Computed values

tetragonal Zn6PdNi (P4/mmm, No. 123)
functional: r2SCAN meta-GGA
absorption of a small sphere in water (400 to 700 nm): 20 μm²/μm³
absorption of a small sphere in water (700 to 1350 nm): 3.6 μm²/μm³

Ca2MgAl (P4/mmm)
functional: r2SCAN meta-GGA
absorption of a small sphere in water (400 to 700 nm): 21 μm²/μm³
absorption of a small sphere in water (700 to 1350 nm): 9.4 μm²/μm³

rhombohedral Pt2IrCoLa6 (R3, No. 146)
functional: r2SCAN meta-GGA
resistivity times mean free path along worst axis: 38.3 ×10⁻¹⁶ Ω m²

monoclinic InBiS3 (P21/m, No. 11)
functional: r²SCAN+rVV10
distance to the next valence band: 0.08 eV

P4/mmm PdHg(101) on Fm-3m HfO2(111)
functional: r²SCAN+rVV10
shortest distance across: 2.47 Å
interface dipole: 0.57 eV

rhombohedral Ag8OF6 (R-3, No. 148)
functional: r2SCAN meta-GGA
interband ε2 (3 eV): 2.5
interband ε2 (5 eV): 3.0

monoclinic Ga3NiMg3 (C2/m, No. 12)
functional: r2SCAN meta-GGA
electrons per atom (filled shells, Ni 3d): 9.0
band centre from the Fermi level (filled shells, Ni 3d): -1.94 eV
electrons per atom (filled shells, Ga 4s): 1.4
band centre from the Fermi level (filled shells, Ga 4s): -6.44 eV
electrons per atom (filled shells, Ga 4p): 2.9
band centre from the Fermi level (filled shells, Ga 4p): -2.84 eV

monoclinic gallium(III) sulfide (Cm, No. 8)
functional: r2SCAN meta-GGA
band gap's slope at 300 K (by thermal expansion): -0.06 meV/K
band gap's zero point shift (by thermal expansion): -10 meV
band gap's shift at 300 K (by thermal expansion): -21 meV

La2RhPt4Ga3 (P-4m2)
functional: r2SCAN meta-GGA
electrons per atom (filled shells, La 5d): 2.0
band centre from the Fermi level (filled shells, La 5d): -2.95 eV
electrons per atom (filled shells, La 4f): 0.2
band centre from the Fermi level (filled shells, La 4f): -2.21 eV
electrons per atom (filled shells, Rh 4d): 8.4
band centre from the Fermi level (filled shells, Rh 4d): -2.00 eV

monoclinic C8H4O4Sn(001) slab (C2, No. 5), outermost layer H, subsurface H and C
functional: r²SCAN+rVV10
outer atoms move out from slab middle (H): 0.08 Å

Cs3As5O9 (P31m)
functional: r2SCAN meta-GGA
formation energy: -1.54 eV/atom

Ca4H5Si3B5O20 (P1)
functional: r²SCAN shifted to the HSE06 gap
refractive index at long wavelengths: 1.64
electronic permittivity: 2.70
refractive index at 589 nm: 1.65
birefringence at long wavelengths: 0.024
birefringence at 589 nm: 0.025
Abbe number: 86
experimental value: Ca4H5Si3B5O20 (bakerite, P21/c): refractive index 1.642 (polycrystal, at 589 nm, mean index of biaxial mineral); Ca4H5Si3B5O20 (bakerite, P21/c): size of the birefringence 0.03 (at 589 nm, natural sample)

hexagonal PdMgSb2 (P63mc, No. 186), nonmagnetic calculation
functional: r²SCAN+rVV10
density: 6.79 g/cm³
cohesive energy: 3.27 eV/atom
states at Fermi level: 0.492 per eV per atom

orthorhombic Zn3PdZr3 (Imm2, No. 44)
functional: r2SCAN meta-GGA
resistivity times mean free path along worst axis: 43.2 ×10⁻¹⁶ Ω m²
spin polarisation of current: 9 %

ZnTe/Hg0.5Cd0.25Mg0.25Se on GaSb(001)
functional: HSE06 + SOC
electron barrier from the first layer into the second: -1.589 eV
hole barrier from the first layer into the second: 0.589 eV
calculated first layer's gap: 1.959 eV
calculated second layer's gap: 0.959 eV

triclinic Sn2CaO5 (P-1, No. 2), electron transport
functional: r²SCAN + SOC
Seebeck coefficient at 900 K (doping 1e+18 per cm³): -498 μV/K
Seebeck coefficient at 900 K (doping 1e+19 per cm³): -302 μV/K
Seebeck coefficient at 900 K (doping 1e+20 per cm³): -128 μV/K

kesterite copper magnesium tin selenide
functional: HSE06 + SOC
undoped Seebeck coefficient with scattering by density of states (600 K): -764 μV/K
undoped Seebeck coefficient with scattering by density of states (900 K): -500 μV/K

Fm-3m NbN(100) on F-43m GaN(100)
functional: r²SCAN+rVV10 with HSE06 band edges
remark: this method failed a lab check: a barrier's change between two metals on one substrate
electron barrier: 1.30 eV
hole barrier: 1.71 eV

rhombohedral VTl2RbI6 (R3, No. 146)
functional: r²SCAN+U+rVV10
sizes of spin moments (with spin-orbit coupling, V): 2.03 μB
net spin moment (with spin-orbit coupling): 2.01 μB per formula unit

monoclinic In3B2Sb3P2 (C2/m, No. 12)
functional: DFT (PBEsol)
mean distance from the B site to its 6 nearest neighbours: 2.459 Å

trigonal TiAgTlBr6 (P312, No. 149)
functional: r²SCAN+rVV10
hole mass (in the ab plane): 1.1 m_e
hole mass (along c): 1.1 m_e

rhombohedral Bi2ThGd (R-3m, No. 166)
functional: r2SCAN meta-GGA
bulk modulus: 65 GPa

orthorhombic WCoO3F2 (Cmcm, No. 63)
functional: r²SCAN+U
electron density of states mass: 2.7 m_e
effective density of conduction states at 300 K: 1.1e+20 per cm³
distance to the next conduction band of its spin: 0.02 eV
hole mass: 8.4 m_e
hole density of states mass: 10 m_e
effective density of valence states at 300 K: 8.3e+20 per cm³

tetragonal Ga2MgSiAs4 (I-42m, No. 121)
functional: GW (G0W0 from r²SCAN)
calculated least direct gap: 1.72 eV
quasiparticle weight at valence top: 0.77
quasiparticle weight at conduction bottom: 0.79
calculated band gap with spin-orbit coupling: 1.66 eV
calculated least direct gap with spin-orbit coupling: 1.66 eV